Simulation summary

| Formula | Space group | Case | Method | Remark | Result |
|---|---|---|---|---|---|
| SrCuNb2O6F | I-4m2 | holes | HSE06 + SOC | The holes are so heavy that they may hop rather than move in bands, which the calculation assumes | Seebeck coefficient at 900 K (doping 1e+19 per cm³) 599 μV/K; Seebeck coefficient at 900 K (doping 1e+20 per cm³) 416 μV/K; Seebeck coefficient at 900 K (doping 1e+21 per cm³) 218 μV/K |
| Ti2Se3 | R-3 | - | HSE06 | - | electron mass in the lightest direction 0.75 m_e; electron mass in the heaviest direction 3.9 m_e; electron density of states mass 1.9 m_e; effective density of conduction states at 300 K 6.7e+19 per cm³; hole mass 0.82 m_e; hole mass in the lightest direction 0.76 m_e |
| HfZr2S2Se2Te2 | Cm | under biaxial strain of +1.2% in the (001) plane | rVV10 | - | volume 27.9 Å³ per atom |
| Ca2BiAs2 | P4/mbm | - | r2SCAN+rVV10 | - | unscreened plasma energy of free electrons 3.16 eV; least unscreened plasma energy over polarisations 2.02 eV; lowest plasmon 1.66 eV; width of clear window above plasmon 0.00 eV; plasmonic quality −ε1/ε2 at 633 nm 0.23; sunlight absorbed by an opaque piece 43 % |
| Mg3Pd2Ga9 | Immm | (011) face | r2SCAN+rVV10 | - | surface energy 1.01 J/m² |
| Sr6YAl(BO3)6 | R-3 | Zr_Y center, growth conditions giving the lowest defect formation energy | r2SCAN with HSE06 band edges | - | formation energy with Fermi level at valence band top (charge +1) -4.26 eV; formation energy with Fermi level at valence band top (charge 0) 1.02 eV; formation energy with Fermi level at valence band top (charge -1) 6.99 eV; formation energy with Fermi level at valence band top (charge -2) 13.16 eV; formation energy with Fermi level at valence band top (charge -3) 19.39 eV |
| Li3UNp3S8 | R-3m | - | r2SCAN | - | cohesive energy 5.00 eV/atom; density 5.83 g/cm³; formation energy with spin-orbit coupling -1.815 eV/atom |
| Cs3FeO3 | P2_1/c | - | r2SCAN+U | - | largest spin moment within a sphere 3.67 μB; best other order less best altermagnet -35 meV per magnetic atom |